Computed values

La(OH)3·H2O (P21) / r2SCAN+D4 / net magnetic moment 0.00 μB per formula unit
monoclinic YbBe2Si2 (C2/m) / r2SCAN / magnetic moment 0.00 μB/formula unit
Na2W2O5N (P4/mmm) / r2SCAN / total magnetic moment 0.00 μB/formula unit
trigonal RuCu5Al4 (P3m1) / HISS (remark: another spin order may be lower) / total magnetic moment per formula unit 1.35 μB
tetragonal Ta5Zn18 (P4/mmm) / r2SCAN / magnetic moment per formula unit 0.00 μB
cubic TiMn2Sb (Fm-3m) / vdW-DF2 / total magnetic moment 0.93 μB per formula unit
rhombohedral YAgS2 (R3m) / HSE06+D3 / total magnetic moment 0.00 μB/formula unit
NaPd3H4 (Pbam) / r2SCAN / net magnetic moment 0.00 μB/formula unit